HSE06 gives Pb7Si3 (R3m) a volume of the unit cell (hexagonal axes, 30 atoms) of 1027 Å³ and a volume per atom of 34.22 Å³. PET-MAD-S 1.6 (machine-learned potential) gives B20 CoGe (P2$_1$3) a volume of the unit cell of 95.37 Å³, a number of formula units Z of 4 and a volume per atom of 11.92 Å³. PET-OMAD-S+D3(BJ) (machine-learned potential) predicts that BeZn$_2$S$_2$Se (I-4m2) has a volume of the unit cell of 214.4 Å³ and a number of atoms in the cell of 12. PBEsol gives MgAgBi (F-43m) a volume of the unit cell (12 atoms) of 292.2 Å³. HISS gives MgHfNiPd (Cmm2) a volume of the unit cell (24 atoms) of 396.0 Å³ and a volume per atom of 16.50 Å³. PBEsol predicts that Ga$_5$SbP$_2$As$_4$ (R3) has a volume of the unit cell (hexagonal axes, 36 atoms) of 829.6 Å³. r2SCAN+rVV10 gives HfTaTe (P4/nmm) a volume of the unit cell of 137.3 Å³ and a number of atoms in the cell of 6. r²SCAN gives Zn$_4$SeS$_2$Te (Cm) a volume of the unit cell (16 atoms) of 360.3 Å³. r²SCAN predicts that KYSeTe (R3m) has a volume of the unit cell (hexagonal axes, 12 atoms) of 387.1 Å³ and a volume per atom of 32.26 Å³. LDA predicts that CsI (Fm-3m) has a volume of the unit cell (Z = 4) of 413.2 Å³. r²SCAN predicts that V$_6$ReIr (Pm-3) has a volume of the unit cell (8 atoms) of 108.5 Å³. HSE06 gives Ag7Si (Fm-3m) a volume of the unit cell of 552.1 Å³ and a number of formula units Z of 4. PET-OMat-S (machine-learned potential) gives Pb$_6$SeS$_2$Te$_3$ (P31m) a volume of the unit cell of 480.6 Å³, a number of atoms in the cell of 12 and a volume per atom of 40.05 Å³. r²SCAN gives HfZr$_2$TiO$_8$ (Imm2) a volume of the unit cell of 291.8 Å³ and a number of formula units Z of 2. HSE12s gives TiNbAl$_2$ (Pmn2$_1$) a volume of the unit cell (8 atoms) of 129.5 Å³. HSE06 gives Ge$_4$SSe$_2$Te (Cmmm) a volume of the unit cell of 360.6 Å³ and a number of atoms in the cell of 16. SevenNet-0 (machine-learned potential) predicts that CuLaC$_2$O$_6$ (R-3) has a volume of the unit cell (hexagonal axes) of 364.3 Å³, a number of formula units Z of 3 and a volume per atom of 12.14 Å³. r2SCAN+rVV10 gives K$_4$InBr$_4$Cl (I4/m) a volume of the unit cell of 683.4 Å³ and a number of atoms in the cell of 20. HSE06+D3 gives CuN3 (I41/amd) a volume of the unit cell (Z = 8) of 421.8 Å³. r²SCAN gives Cu$_2$ZnGeSe$_2$S$_2$ (C2) a volume of the unit cell (Z = 2) of 321.3 Å³. r²SCAN predicts that K$_4$HI$_3$ (R3m) has a volume of the unit cell (hexagonal axes, 24 atoms) of 1035 Å³. r2SCAN+SOC gives MoPdGa (P-6m2) a volume of the unit cell of 44.83 Å³ and a number of atoms in the cell of 3. SCAN gives Zr$_3$Ta$_2$AlC$_2$ (P3m1) a volume of the unit cell of 131.5 Å³, a number of formula units Z of 1 and a volume per atom of 16.44 Å³. PW91 gives Mn$_3$Ir (P6$_3$/mmc) a volume of the unit cell (Z = 2) of 93.58 Å³. SevenNet-l3i5 (machine-learned potential) predicts that RuCu (P-6m2) has a volume of the unit cell (Z = 1) of 26.74 Å³. r²SCAN predicts that CsK2I3 (P-3m1) has a volume of the unit cell of 294.5 Å³ and a number of formula units Z of 1. PBEsol predicts that α-ThSi2-type LaSi$_2$ (I4$_1$/amd) has a volume of the unit cell of 252.4 Å³, a number of formula units Z of 4 and a volume per atom of 21.03 Å³. rVV10 predicts that Rb$_2$K$_2$ZnBi$_2$ (R-3m) has a volume of the unit cell (hexagonal axes, Z = 3) of 966.1 Å³ and a volume per atom of 46.00 Å³. EAM (force field) predicts that WCo$_2$Pt (I-4m2) has a volume of the unit cell (Z = 2) of 107.2 Å³. SevenNet-0 (machine-learned potential) gives InAgO (P-42m) a volume of the unit cell (12 atoms) of 250.9 Å³. HSEsol predicts that C15 YIr2 (Fd-3m) has a volume of the unit cell of 415.4 Å³, a number of formula units Z of 8 and a volume per atom of 17.31 Å³. r²SCAN gives MgPd$_5$ (P-62m) a volume of the unit cell (Z = 1) of 90.77 Å³.